Computed values

r2SCAN+rVV10 predicts that Cs3NbSe4 (Pnma) (T = 300 K) has a median free path (heat carriers) of 2.3 nm, a median speed (heat carriers) of 0.88 km/s and a median lifetime (heat carriers) of 2.9 ps.